Crystal, Symmetry, System, Functional, Result, measured
Cs4H2IBr, P2/m, -, hybrid DFT (HSE06), calculated minimum vertical gap between the valence and conduction bands 4.00 eV; calculated E_gap with SO coupling 3.93 eV; calculated lowest direct bandgap including spin-orbit interaction 3.99 eV, -
RbKAuP, P2_1/m, -, hybrid DFT (HSE06), calculated minimum vertical gap between the valence and conduction bands 1.46 eV; calculated E_gap with SO coupling 1.39 eV; calculated lowest direct bandgap including spin-orbit interaction 1.39 eV, -
Ra2CrUO6, Fm-3m, -, hybrid DFT (HSE06), calculated minimum vertical gap between the valence and conduction bands 3.93 eV, -
EuSeO4, Cmcm, -, hybrid DFT (HSE06), calculated minimum vertical gap between the valence and conduction bands 1.58 eV, -
SrMgBe2F8, C2/m, -, hybrid DFT (HSE06), calculated minimum vertical gap between the valence and conduction bands 9.20 eV; calculated E_gap with SO coupling 9.20 eV, -
CeAg2Br8, C2/m, -, hybrid DFT (HSE06), calculated minimum vertical gap between the valence and conduction bands 2.04 eV; calculated E_gap with SO coupling 1.87 eV, -
YGeAsO6, P312, -, DFT (r2SCAN), calculated minimum vertical gap between the valence and conduction bands 5.06 eV, -
Mg2ScTaO6, R3, -, hybrid DFT (HSE06), calculated minimum vertical gap between the valence and conduction bands 6.25 eV; calculated E_gap with SO coupling 6.00 eV; calculated lowest direct bandgap including spin-orbit interaction 6.16 eV, -
MgGaVO4, P4_122, -, r2SCAN+U, calculated minimum vertical gap between the valence and conduction bands 1.56 eV, -
Tl2PbI2Br2, I4/mmm, -, r2SCAN+rVV10, calculated minimum vertical gap between the valence and conduction bands 2.28 eV; calculated E_gap with SO coupling 1.37 eV, -
Gd3FeO6, Cmc21, -, hybrid DFT (HSE06), calculated minimum vertical gap between the valence and conduction bands 4.49 eV; calculated E_gap with SO coupling 4.34 eV, -
Sr2YF8, P-1, -, hybrid DFT (HSE06), calculated minimum vertical gap between the valence and conduction bands 2.43 eV, -
Na2Mo2O7, Cmce, -, hybrid DFT (HSE06), calculated minimum vertical gap between the valence and conduction bands 4.73 eV; theoretical density 3.64 g/cm3; energy above the convex hull of competing phases -26 meV/atom, density = 3.53 g/cm³ (orthorhombic)
Cs3RhBr6, C2/m, -, hybrid DFT (HSE06), calculated minimum vertical gap between the valence and conduction bands 3.19 eV; calculated E_gap with SO coupling 3.08 eV, -
Ac2O3, P-3m1, -, hybrid DFT (HSE06), calculated minimum vertical gap between the valence and conduction bands 5.29 eV, -
MgAs4, P21/c, -, hybrid DFT (HSE06), calculated minimum vertical gap between the valence and conduction bands 0.89 eV; calculated E_gap with SO coupling 0.67 eV, -
2H-WSe2, -, structure from r2SCAN with the rVV10 vdW correction, G0W0@r2SCAN, calculated minimum vertical gap between the valence and conduction bands 1.99 eV, "smallest direct gap = 1.71 eV (2H, 77 K, A exciton transition energy, exciton binding not added)"
PaHTeBr, R3m, -, hybrid DFT (HSE06), calculated minimum vertical gap between the valence and conduction bands 1.97 eV, -
Sc6IrO12, R-3, -, hybrid DFT (HSE06), calculated minimum vertical gap between the valence and conduction bands 2.13 eV, -
La3InO6, Cmc2_1, -, GW (G0W0@r2SCAN), calculated minimum vertical gap between the valence and conduction bands 4.78 eV; quasi-particle pole strength at the valence band top 0.76; quasiparticle renormalization factor Z at the CBM 0.82; calculated E_gap with SO coupling 4.65 eV; calculated lowest direct bandgap including spin-orbit interaction 4.78 eV, -
Cu4FeGe2S7, C2, -, hybrid DFT (HSE06), calculated minimum vertical gap between the valence and conduction bands 1.85 eV, -
C22H32CoN2O10, P1, -, hybrid DFT (HSE06), calculated minimum vertical gap between the valence and conduction bands 4.15 eV, -
K2PuO2Cl4, C2/m, -, hybrid DFT (HSE06), calculated minimum vertical gap between the valence and conduction bands 2.76 eV, -
CaCr4(PO4)4, P1, -, r2SCAN+U, calculated minimum vertical gap between the valence and conduction bands 0.91 eV, -
NaTl2CrF6, Fm-3m, -, r2SCAN+U, calculated minimum vertical gap between the valence and conduction bands 3.52 eV; calculated E_gap with SO coupling 3.42 eV, -
rock-salt NaF, Fm-3m, at the r2SCAN geometry, DD-RSH-CAM, calculated minimum vertical gap between the valence and conduction bands 13.71 eV, band gap = 11.9 eV
KY2(CN)(CN2)3, P21/m, -, hybrid DFT (HSE06), calculated minimum vertical gap between the valence and conduction bands 3.54 eV, -
Cs2CeAc2S6, C2/m, -, hybrid DFT (HSE06), calculated minimum vertical gap between the valence and conduction bands 2.53 eV; calculated E_gap with SO coupling 2.39 eV; calculated lowest direct bandgap including spin-orbit interaction 2.40 eV, -
NaNb6O15F, Amm2, -, hybrid DFT (HSE06), calculated minimum vertical gap between the valence and conduction bands 3.65 eV; calculated E_gap with SO coupling 3.02 eV, -
GaAm3O6, Cmc2_1, -, hybrid DFT (HSE06), calculated minimum vertical gap between the valence and conduction bands 2.78 eV, -
La2CS, R-3m, -, hybrid DFT (HSE06), calculated minimum vertical gap between the valence and conduction bands 0.27 eV; calculated E_gap with SO coupling 0.19 eV; calculated lowest direct bandgap including spin-orbit interaction 0.19 eV, -
C16H15N3OS, P-1, -, hybrid DFT (HSE06), calculated minimum vertical gap between the valence and conduction bands 4.49 eV; calculated E_gap with SO coupling 4.44 eV, -